Calculated properties

DFT (r2SCAN) run on LaZrZn17 in R3m finished: computed bandgap energy = 0.00 eV
r2SCAN+rVV10 run on CsAuSnSe3 in C2/m finished: computed bandgap energy = 1.32 eV
hybrid DFT (HSE06) run on HgMg5S4Se2 in P3m1, No. 156 finished: computed bandgap energy = 2.26 eV
GW (G₀W₀@PBEsol) run on La2SiO5 in I41/amd finished: computed bandgap energy = 4.03 eV [measured: La2SiO5 (P21/c): optical gap = 4.94 eV (undoped, indirect-allowed Tauc plot, diffuse reflectance)]
r2SCANh run on InGa6P4Sb3 in Cm, +1.5% uniaxial strain along [010] finished: computed bandgap energy = 0.87 eV
hybrid DFT (HSE06) run on Cs3As2Br9 in P-3m1, No. 164 finished: computed bandgap energy = 2.55 eV
DFT (r2SCAN) run on Sc2FeGa4Sn2 in I4/mmm, +1.5% biaxial strain in the (001) plane finished: computed bandgap energy = 0.00 eV
DFT (r2SCAN) run on GaCaF5 in C2/c, No. 15 finished: computed bandgap energy = 6.97 eV